Zr2Ni3CuIn2 (space group P3m1) by DFT (r2SCAN) -> 400–700 nm absorption cross section per volume of a sphere in water in the small-particle limit 11 μm²/μm³, 700–1350 nm absorption cross section per volume of a sphere in water in the small-particle limit 7.4 μm²/μm³
Ru5Zn2B4 (space group Pbam) by DFT (r2SCAN) -> 400–700 nm absorption cross section per volume of a sphere in water in the small-particle limit 11 μm²/μm³, 700–1350 nm absorption cross section per volume of a sphere in water in the small-particle limit 4.1 μm²/μm³
ordered W0.5Mo0.5MnP2 (space group P-6m2) by DFT (r2SCAN) -> 400–700 nm absorption cross section per volume of a sphere in water in the small-particle limit 12 μm²/μm³, 700–1350 nm absorption cross section per volume of a sphere in water in the small-particle limit 5.2 μm²/μm³
Cu2Ge2AsP3 (space group C2) by DFT (r2SCAN) -> 400–700 nm absorption cross section per volume of a sphere in water in the small-particle limit 13 μm²/μm³, 700–1350 nm absorption cross section per volume of a sphere in water in the small-particle limit 15 μm²/μm³
Sr3Ga2Ge2 (space group Immm) by DFT (r2SCAN) -> 400–700 nm absorption cross section per volume of a sphere in water in the small-particle limit 11 μm²/μm³, 700–1350 nm absorption cross section per volume of a sphere in water in the small-particle limit 4.3 μm²/μm³
Zr2FeAg (space group P4/mmm) by DFT (r2SCAN) -> 400–700 nm absorption cross section per volume of a sphere in water in the small-particle limit 17 μm²/μm³, 700–1350 nm absorption cross section per volume of a sphere in water in the small-particle limit 6.4 μm²/μm³
HfTaMnFe (space group F-43m) by DFT (r2SCAN) -> 400–700 nm absorption cross section per volume of a sphere in water in the small-particle limit 7.4 μm²/μm³, 700–1350 nm absorption cross section per volume of a sphere in water in the small-particle limit 3.3 μm²/μm³
InSn3Te4 (space group P4/mmm) by r²SCAN+rVV10 -> 400–700 nm absorption cross section per volume of a sphere in water in the small-particle limit 9.3 μm²/μm³, 700–1350 nm absorption cross section per volume of a sphere in water in the small-particle limit 2.5 μm²/μm³
OsAl (space group Pm-3m) by DFT (r2SCAN) -> 400–700 nm absorption cross section per volume of a sphere in water in the small-particle limit 32 μm²/μm³, 700–1350 nm absorption cross section per volume of a sphere in water in the small-particle limit 1.2 μm²/μm³
ScCrZn4 (space group F-43m) by DFT (r2SCAN) -> 400–700 nm absorption cross section per volume of a sphere in water in the small-particle limit 13 μm²/μm³, 700–1350 nm absorption cross section per volume of a sphere in water in the small-particle limit 3.2 μm²/μm³
YAg2Sn3Se6 (space group C2/m) by r²SCAN+rVV10 -> 400–700 nm absorption cross section per volume of a sphere in water in the small-particle limit 6.7 μm²/μm³, 700–1350 nm absorption cross section per volume of a sphere in water in the small-particle limit 3.3 μm²/μm³
HfFe (space group Pm-3m) by DFT (r2SCAN) -> 400–700 nm absorption cross section per volume of a sphere in water in the small-particle limit 9.7 μm²/μm³, 700–1350 nm absorption cross section per volume of a sphere in water in the small-particle limit 5.0 μm²/μm³